Computed values

PBE run on Y₂Mg₂Ru in I4/mmm finished: magnetic moment per formula unit = 0.00 μB
r2SCAN run on Ga₃O₃(BO₃) in P6₃/m finished: total magnetic moment = 0.00 μB per formula unit
PBEsol run on LiCoF4 in P21/c (remark: not the ground state) finished: net magnetic moment = 4.00 μB/formula unit
r2SCAN run on CuIn₃Si₂ in Pbcm finished: magnetic moment per formula unit = 0.00 μB
r2SCAN run on Hf4Cr2IrRh in P4/mmm (remark: another spin order may be lower) finished: net magnetic moment per formula unit = 2.07 μB
r2SCAN run on TiNi₆Zn₅ in P2/m finished: magnetic moment = 0.00 μB per formula unit
r2SCAN+SOC run on GdAu₂Pb in Fm3̄m (remark: another spin order may be lower) finished: net moment per formula unit = 7.07 μB
r2SCAN+rVV10 run on GdLuS₃ in Cmcm finished: magnetic moment = 7.0 μB/formula unit